Simulation summary

triclinic C₉H₁₂Cl₂N₄ (space group P-1) / r²SCAN+rVV10 / energy above the convex hull: 218 meV/atom / cohesive energy of the solid: 4.59 eV per atom / density: 1.55 g cm⁻³
triclinic BaPu₂F₈ (space group P-1) / DFT-r2SCAN / energy above the convex hull: 29 meV/atom / cohesive energy of the solid: 5.58 eV per atom / density: 7.60 g cm⁻³ / formation energy E_f calculated with spin–orbit coupling (SOC): -4.131 eV per atom
monoclinic C₂H₂CdClN₃ (space group C2/c) / r²SCAN+rVV10 / energy above the convex hull: 197 meV/atom / cohesive energy of the solid: 4.33 eV per atom / density: 3.10 g cm⁻³
monoclinic Sr₂UPuO₆ (space group P2₁/c) / r²SCAN+U / energy above the convex hull: 0.0 meV/atom / density: 7.83 g cm⁻³
monoclinic C₂H₃BF₄LiN (space group P2₁/c) / r²SCAN+rVV10 / energy above the convex hull: 178 meV/atom / cohesive energy of the solid: 4.83 eV per atom / density: 1.73 g cm⁻³
rhombohedral K₄YU₃S₈ (space group R-3m) / r²SCAN+rVV10 / energy above the convex hull: 2 meV/atom / cohesive energy of the solid: 5.05 eV per atom / density: 4.77 g cm⁻³ / formation energy E_f calculated with spin–orbit coupling (SOC): -1.862 eV per atom
monoclinic K₂SrCd₂Se₄ (space group C2/m) / r²SCAN+rVV10 / energy above the convex hull: 18 meV/atom / cohesive energy of the solid: 3.26 eV per atom / density: 4.38 g cm⁻³
monoclinic Ba₂(O₂)F₂ (space group P2₁/c) / DFT-r2SCAN / energy above the convex hull: 94 meV/atom / cohesive energy of the solid: 4.96 eV per atom / density: 5.07 g cm⁻³
C13H9ClO4 (space group P21) / r²SCAN+rVV10 / energy above the convex hull: 291 meV/atom / cohesive energy of the solid: 5.21 eV per atom / density: 1.63 g cm⁻³
K5BrO6 (space group C2/m) / DFT-r2SCAN / energy above the convex hull: 266 meV/atom / cohesive energy of the solid: 2.82 eV per atom / density: 3.09 g cm⁻³
cubic Cs₄Pa₃USe₁₂ (space group Im-3m) / r²SCAN+rVV10 / energy above the convex hull: 1 meV/atom / cohesive energy of the solid: 4.71 eV per atom / density: 6.07 g cm⁻³ / formation energy E_f calculated with spin–orbit coupling (SOC): -1.611 eV per atom
monoclinic C₁₂H₈Cl₂N₂Pb (space group C2/c) / r²SCAN+rVV10 / energy above the convex hull: 183 meV/atom / cohesive energy of the solid: 5.22 eV per atom / density: 2.45 g cm⁻³ / formation energy E_f calculated with spin–orbit coupling (SOC): -0.144 eV per atom
orthorhombic K₂MgO₂ (space group Ibam) / DFT-r2SCAN / energy above the convex hull: 11 meV/atom / cohesive energy of the solid: 3.71 eV per atom / density: 2.65 g cm⁻³
monoclinic In₃SbSe₆ (space group P2₁/m) / r²SCAN+rVV10 / energy above the convex hull: 50 meV/atom / cohesive energy of the solid: 3.23 eV per atom / density: 6.05 g cm⁻³ / formation energy E_f calculated with spin–orbit coupling (SOC): -0.530 eV per atom
AgZnGaS3 (space group Cm) / DFT-r2SCAN / energy above the convex hull: 22 meV/atom / cohesive energy of the solid: 3.40 eV per atom / density: 4.50 g cm⁻³
orthorhombic SrGd₂O₄ (space group Pnma) / DFT-r2SCAN / energy above the convex hull: 0.0 meV/atom / cohesive energy of the solid: 6.54 eV per atom / density: 7.31 g cm⁻³
monoclinic TiSn₂Se₆ (space group C2/m) / r²SCAN+rVV10 / energy above the convex hull: 53 meV/atom / cohesive energy of the solid: 3.79 eV per atom / density: 5.50 g cm⁻³ / formation energy E_f calculated with spin–orbit coupling (SOC): -0.674 eV per atom
orthorhombic AgCuRuO₄ (space group Imma) / r²SCAN+U / energy above the convex hull: 25 meV/atom / density: 6.57 g cm⁻³
rhombohedral CsBe₂NpCl₈ (space group R-3) / r²SCAN+rVV10 / energy above the convex hull: 55 meV/atom / cohesive energy of the solid: 4.07 eV per atom / density: 3.59 g cm⁻³ / formation energy E_f calculated with spin–orbit coupling (SOC): -2.054 eV per atom
orthorhombic lutetium oxycarbonate (space group Cmcm) / DFT-r2SCAN / energy above the convex hull: 0.0 meV/atom / cohesive energy of the solid: 6.81 eV per atom / density: 7.98 g cm⁻³
tetragonal SnVO₄ (space group I4₁md) / r²SCAN+U / energy above the convex hull: 40 meV/atom / density: 5.90 g cm⁻³ / formation energy E_f calculated with spin–orbit coupling (SOC): -2.172 eV per atom
triclinic NaNpSn₂Cl₈ (space group P-1) / r²SCAN+U / energy above the convex hull: 55 meV/atom / density: 3.57 g cm⁻³
Rb2TiSb2Se6 (space group C2/m) / r²SCAN+rVV10 / energy above the convex hull: 20 meV/atom / cohesive energy of the solid: 3.51 eV per atom / density: 4.67 g cm⁻³ / formation energy E_f calculated with spin–orbit coupling (SOC): -0.925 eV per atom
orthorhombic AuAsSe (space group Pca2₁) / r²SCAN+rVV10 / energy above the convex hull: 16 meV/atom / cohesive energy of the solid: 3.28 eV per atom / density: 8.33 g cm⁻³ / formation energy E_f calculated with spin–orbit coupling (SOC): -0.094 eV per atom